DFT results

## cadmium platinum fluoride CdPtF6 (R-3, #148)
PET-OMat-S (machine-learned potential) results
unit cell volume (hexagonal axes, Z = 3): 358.5 Å³

## NdTm3S6 (P21/m)
DFT (r2SCAN) results
cell volume V (20 atoms): 457.4 Å³

## Y4Se3S (Pm-3m, #221)
r2SCAN-L results
cell volume V: 184.8 Å³
number of formula units Z: 1

## wurtzite MgS
DFT (r2SCAN) results
unit cell volume (4 atoms): 90.30 Å³

## WCu5 intermetallic (Amm2, #38)
DFT (r2SCAN) results
cell volume V (Z = 2): 148.7 Å³
volume per atom: 12.39 Å³

## bcc Fe (Im-3m)
DFT (r2SCAN) results
unit cell volume: 23.54 Å³
number of atoms in the cell: 2

## silver chloride Ag2Cl (P-3m1, #164)
revPBE+D3(BJ) results
unit cell volume: 54.99 Å³
number of atoms in the cell: 3

## FeAuIBr3 (P1, #1)
rev-vdW-DF2 results
volume of the unit cell: 186.2 Å³
number of formula units Z: 1

## CaKCO3F (P-6m2, #187)
DFT (r2SCAN) results
unit cell volume: 100.1 Å³
number of atoms in the cell: 7

## scandium aluminum titanium oxide ScAlTiO5 (Cmc21, #36)
DFT (r2SCAN) results
volume of the unit cell: 361.0 Å³
number of formula units Z: 4

## iron lead silicide Fe3PbSi2 (P6/mmm, #191)
DFT (r2SCAN) results
cell volume (6 atoms): 90.48 Å³

## hafnium titanium nitride HfTi4N5 (R-3m, #166)
DFT-PBEsol results
cell volume (hexagonal axes): 292.0 Å³
number of atoms in the cell: 30

## CsSbCl6 (R-3m)
r2SCAN+rVV10 results
unit-cell volume (hexagonal axes, Z = 3): 717.8 Å³

## Hg2SSe (I-42d)
r2SCANh results
cell volume: 441.6 Å³
number of formula units Z: 4

## ZrFeSn2 intermetallic (P-4m2, #115)
DFT (r2SCAN) results
volume of the unit cell (Z = 6): 486.2 Å³

## Pb3SeO4I2 (Amm2, #38)
SevenNet-0 (machine-learned potential) results
conventional cell volume (Z = 2): 463.4 Å³

## indium gallium yttrium phosphide InGaY4P6 (Cm, #8)
DFT-PBEsol results
unit cell volume: 610.8 Å³
number of formula units Z: 2

## NbV2Cr (C2/m)
DFT-PBEsol results
unit cell volume: 109.4 Å³
number of formula units Z: 2

## CoCu2 intermetallic (P-3m1, #164)
mBEEF results
unit cell volume (Z = 1): 33.90 Å³

## indium gallium scandium nitride In3Ga2ScN6 (P3m1, #156)
DFT-PBE results
unit cell volume: 173.0 Å³
number of atoms in the cell: 12
volume per atom: 14.41 Å³

## lutetium indium gold oxide LuIn2AuO6 (P-1, #2)
r2SCAN0+SOC results
unit cell volume (Z = 1): 124.4 Å³
volume per atom: 12.44 Å³

## tin lead germanide SnPb3Ge8 (Cm, #8)
DFT (r2SCAN) results
conventional cell volume: 671.7 Å³
number of formula units Z: 2

## TiAuGa intermetallic (Cmcm, #63)
DFT (r2SCAN) results
unit cell volume (12 atoms): 196.0 Å³

## Ag3NO3S (R3c, #161)
AM05 results
unit-cell volume (hexagonal axes): 697.4 Å³
number of formula units Z: 6

## lithium thallium gallium selenide Li2TlGaSe4 (Fmm2, #42)
DFT-PBEsol results
conventional cell volume (Z = 4): 788.1 Å³

## Si2CGe (R3m, #160)
MACE-MPA-0 (machine-learned potential) results
volume of the conventional unit cell (hexagonal axes, 12 atoms): 187.8 Å³
volume per atom: 15.65 Å³

## titanium bismuth selenide TiBiSe2 (P-6m2, #187)
TM results
volume of the unit cell: 95.45 Å³
number of formula units Z: 1
volume per atom: 23.86 Å³

## BaMgPdCd intermetallic (R3m, #160)
MACE-MPA-0 (machine-learned potential) results
cell volume (hexagonal axes, 12 atoms): 349.2 Å³

## Zn16Ge8Si7CN32 (P1, #1)
r2SCANh results
unit cell volume: 675.8 Å³
number of atoms in the cell: 64

## silver potassium indium fluoride Ag2KInF6 (Fm-3m, #225)
PET-MAD-S 1.6 (machine-learned potential) results
unit-cell volume (Z = 4): 702.1 Å³

## cadmium niobium oxide Cd2Nb2O7 (Ima2, #46)
DFT (r2SCAN) results
cell volume V: 563.2 Å³
number of formula units Z: 4
volume per atom: 12.80 Å³

## beryllium aluminum oxide BeAl6O10 (P21/c, #14)
MACE-MPA-0 (a learned potential that was trained on PBE), at its own relaxed structure and not DFT's results
unit-cell volume (136 atoms): 1214 Å³